crystal & space group & theory & result \\
\hline
Pd$_{4}$ZrMg$_{5}$ & P4/mmm & DFT (r2SCAN) & Zr 4d contribution to N(E$_{F}$) in states per eV per Zr atom 1.17; Pd 4d contribution to N(E$_{F}$) in states per eV per Pd atom 0.18 \\
IrFe$_{2}$V & P4/mmm & DFT (r2SCAN) & V 3d contribution to N(E$_{F}$) in states per eV per V atom 0.66; Fe 3d contribution to N(E$_{F}$) in states per eV per Fe atom 0.70; Ir 5d contribution to N(E$_{F}$) in states per eV per Ir atom 0.40 \\
ZnTa$_{4}$Si & I422 & DFT (r2SCAN) & Ta 5d contribution to N(E$_{F}$) in states per eV per Ta atom 0.66; Zn 3d contribution to N(E$_{F}$) in states per eV per Zn atom 0.032; Si 3p contribution to N(E$_{F}$) in states per eV per Si atom 0.074 \\
Cu$_{7}$Pd$_{3}$ & C2/m & DFT (r2SCAN) & Pd 4d contribution to N(E$_{F}$) in states per eV per Pd atom 0.20; Cu 3d contribution to N(E$_{F}$) in states per eV per Cu atom 0.13 \\
Sc$_{6}$GeSe$_{5}$ & C2/m & DFT (r2SCAN) & Sc 3d contribution to N(E$_{F}$) in states per eV per Sc atom 0.89; Ge 4s contribution to N(E$_{F}$) in states per eV per Ge atom 0.003; Ge 4p contribution to N(E$_{F}$) in states per eV per Ge atom 0.066; Se 4p contribution to N(E$_{F}$) in states per eV per Se atom 0.060 \\
In$_{4}$ZnBa$_{5}$ & P4/mmm & DFT (r2SCAN) & Ba 5d contribution to N(E$_{F}$) in states per eV per Ba atom 0.60; Zn 3d contribution to N(E$_{F}$) in states per eV per Zn atom 0.004; In 5s contribution to N(E$_{F}$) in states per eV per In atom 0.043; In 5p contribution to N(E$_{F}$) in states per eV per In atom 0.93 \\
Nb3Mo4Cr & P4/mmm & DFT (r2SCAN) & Nb 4d contribution to N(E$_{F}$) in states per eV per Nb atom 0.34; Mo 4d contribution to N(E$_{F}$) in states per eV per Mo atom 0.47; Cr 3d contribution to N(E$_{F}$) in states per eV per Cr atom 0.46 \\
LaNiRuP2 & I-4m2 & DFT (r2SCAN) & La 5d contribution to N(E$_{F}$) in states per eV per La atom 0.72; La 4f contribution to N(E$_{F}$) in states per eV per La atom 0.11; Ni 3d contribution to N(E$_{F}$) in states per eV per Ni atom 0.70; Ru 4d contribution to N(E$_{F}$) in states per eV per Ru atom 0.88; P 3p contribution to N(E$_{F}$) in states per eV per P atom 0.35 \\
Pd$_{2}$Mg$_{3}$Ca & P6/mmm & DFT (r2SCAN) & Ca 3d contribution to N(E$_{F}$) in states per eV per Ca atom 0.44; Pd 4d contribution to N(E$_{F}$) in states per eV per Pd atom 0.10 \\
Al$_{2}$Pd$_{3}$Sr & Cmcm & DFT (r2SCAN) & Sr 4d contribution to N(E$_{F}$) in states per eV per Sr atom 0.32; Pd 4d contribution to N(E$_{F}$) in states per eV per Pd atom 0.18; Al 3p contribution to N(E$_{F}$) in states per eV per Al atom 0.49 \\
CaAu3Al7 & R-3c & DFT (r2SCAN) & Ca 3d contribution to N(E$_{F}$) in states per eV per Ca atom 0.63; Au 5d contribution to N(E$_{F}$) in states per eV per Au atom 0.060; Al 3p contribution to N(E$_{F}$) in states per eV per Al atom 0.37 \\
In$_{2}$ZrSc$_{9}$ & P4/mmm & DFT (r2SCAN) & Sc 3d contribution to N(E$_{F}$) in states per eV per Sc atom 0.75; Zr 4d contribution to N(E$_{F}$) in states per eV per Zr atom 0.93; In 5s contribution to N(E$_{F}$) in states per eV per In atom 0.011; In 5p contribution to N(E$_{F}$) in states per eV per In atom 0.28 \\
Ti2CuGe2 & C2/m & DFT (r2SCAN) & Ti 3d contribution to N(E$_{F}$) in states per eV per Ti atom 1.09; Cu 3d contribution to N(E$_{F}$) in states per eV per Cu atom 0.12; Ge 4s contribution to N(E$_{F}$) in states per eV per Ge atom 0.010; Ge 4p contribution to N(E$_{F}$) in states per eV per Ge atom 0.12 \\
Cu5Ga6 & Immm & DFT (r2SCAN) & Cu 3d contribution to N(E$_{F}$) in states per eV per Cu atom 0.10; Ga 4s contribution to N(E$_{F}$) in states per eV per Ga atom 0.14; Ga 4p contribution to N(E$_{F}$) in states per eV per Ga atom 0.21 \\
CuCo$_{3}$Sc$_{4}$ & P4/mmm & DFT (r2SCAN) & Sc 3d contribution to N(E$_{F}$) in states per eV per Sc atom 0.44; Co 3d contribution to N(E$_{F}$) in states per eV per Co atom 0.16; Cu 3d contribution to N(E$_{F}$) in states per eV per Cu atom 0.12 \\
Mg2NiIn8 & P4/mmm & DFT (r2SCAN) & Ni 3d contribution to N(E$_{F}$) in states per eV per Ni atom 0.52; In 5s contribution to N(E$_{F}$) in states per eV per In atom 0.12; In 5p contribution to N(E$_{F}$) in states per eV per In atom 0.31 \\
Ti2Pt9Ge & P4/mmm & DFT (r2SCAN) & Ti 3d contribution to N(E$_{F}$) in states per eV per Ti atom 0.15; Pt 5d contribution to N(E$_{F}$) in states per eV per Pt atom 0.32; Ge 4s contribution to N(E$_{F}$) in states per eV per Ge atom 0.009; Ge 4p contribution to N(E$_{F}$) in states per eV per Ge atom 0.25 \\
MoW$_{2}$Nb & Immm & DFT (r2SCAN) & Nb 4d contribution to N(E$_{F}$) in states per eV per Nb atom 0.34; W 5d contribution to N(E$_{F}$) in states per eV per W atom 0.31; Mo 4d contribution to N(E$_{F}$) in states per eV per Mo atom 0.31 \\
NiCu3 & Pnma & DFT (r2SCAN) & Ni 3d contribution to N(E$_{F}$) in states per eV per Ni atom 0.99; Cu 3d contribution to N(E$_{F}$) in states per eV per Cu atom 0.11 \\
Th7Ni3 & P63mc & DFT (r2SCAN) & Th 6d contribution to N(E$_{F}$) in states per eV per Th atom 0.90; Th 5f contribution to N(E$_{F}$) in states per eV per Th atom 0.32; Ni 3d contribution to N(E$_{F}$) in states per eV per Ni atom 0.28 \\
Ta$_{14}$Cu$_{3}$S$_{24}$ & P1 & DFT (r2SCAN) & Cu 3d contribution to N(E$_{F}$) in states per eV per Cu atom 0.12; Ta 5d contribution to N(E$_{F}$) in states per eV per Ta atom 0.49; S 3p contribution to N(E$_{F}$) in states per eV per S atom 0.078 \\
ordered ScSn$_{0.5}$Ge$_{0.5}$ & P2$_{1}$/m & DFT (r2SCAN) & Sc 3d contribution to N(E$_{F}$) in states per eV per Sc atom 0.71; Sn 5s contribution to N(E$_{F}$) in states per eV per Sn atom 0.005; Sn 5p contribution to N(E$_{F}$) in states per eV per Sn atom 0.24; Ge 4s contribution to N(E$_{F}$) in states per eV per Ge atom 0.005; Ge 4p contribution to N(E$_{F}$) in states per eV per Ge atom 0.15 \\
Pt$_{6}$RhNi$_{2}$La$_{3}$ & R$\bar{3}$m & DFT (r2SCAN) & La 5d contribution to N(E$_{F}$) in states per eV per La atom 0.49; La 4f contribution to N(E$_{F}$) in states per eV per La atom 0.066; Ni 3d contribution to N(E$_{F}$) in states per eV per Ni atom 0.52; Rh 4d contribution to N(E$_{F}$) in states per eV per Rh atom 0.56; Pt 5d contribution to N(E$_{F}$) in states per eV per Pt atom 0.36 \\
Ir$_{5}$CoMg$_{2}$B$_{2}$ & P4/mbm & DFT (r2SCAN) & Co 3d contribution to N(E$_{F}$) in states per eV per Co atom 0.61; Ir 5d contribution to N(E$_{F}$) in states per eV per Ir atom 0.38; B 2p contribution to N(E$_{F}$) in states per eV per B atom 0.18 \\